Task: estimate the r²SCAN result for rhombohedral In7NP3As3 (space group R3m).
Answer: unit cell volume (hexagonal axes) 1065 Å³ and number of formula units Z 3

Q: What does r²SCAN give for orthorhombic InMo3N5 (space group Pmm2)?
A: The unit cell volume is 819.4 Å³ and the number of formula units Z is 8.

Task: estimate the PET-MAD-S 1.6+D3(BJ) (machine-learned potential) result for tetragonal InAsS4 (space group I-4).
Answer: unit cell volume 306.0 Å³ and number of atoms in the cell 12

Q: What does r²SCAN give for triclinic K8MnGa4Al3O16(OH)4 (space group P1)?
A: The unit cell volume (Z = 1) is 565.2 Å³.

Q: What does DFT-LDA give for monoclinic Y2HfSiO7 (space group Cm)?
A: The unit cell volume (22 atoms) is 307.8 Å³.

Q: What does r²SCAN give for BaAcMgTaO6 (space group I-4)?
A: The unit cell volume (20 atoms) is 267.8 Å³ and the volume per atom is 13.39 Å³.

Q: What does SevenNet-l3i5+D3(BJ) (machine-learned potential) give for trigonal GaAlN2 (space group P3m1)?
A: The unit cell volume (12 atoms) is 131.3 Å³.

Task: estimate the GGA-PBEsol result for scheelite ZrGeO4.
Answer: unit cell volume (Z = 4) 249.6 Å³

Task: estimate the PET-OMAD-S (machine-learned potential) result for trigonal Ga2AlSb3 (space group P3m1).
Answer: unit cell volume (Z = 2) 344.4 Å³ and volume per atom 28.70 Å³

Q: What does MS0 give for Cs2Li4Br3Cl3 (space group I222)?
A: The unit cell volume (24 atoms) is 660.7 Å³.

Q: What does optB86b-vdW give for rhombohedral PSI3 (space group R3m)?
A: The unit cell volume (hexagonal axes, Z = 3) is 623.7 Å³.

Task: estimate the r2SCAN+D4 result for rhombohedral Bi2GeTe4 (space group R-3m).
Answer: unit cell volume (hexagonal axes, 21 atoms) 688.6 Å³

Task: estimate the GGA-PBEsol result for orthorhombic Zr3RuO (space group Cmcm).
Answer: unit cell volume 326.1 Å³ and number of atoms in the cell 20

Task: estimate the r²SCAN result for tetragonal Cr8Rh (space group I4/mmm).
Answer: unit cell volume (Z = 2) 237.6 Å³

Task: estimate the r²SCAN result for Mn20Al3C6 (space group Fm-3m).
Answer: unit cell volume 1244 Å³ and number of formula units Z 4

Task: estimate the GGA-PBE result for orthorhombic KBiHf2O6 (space group Amm2).
Answer: unit cell volume 288.0 Å³, number of atoms in the cell 20 and volume per atom 14.40 Å³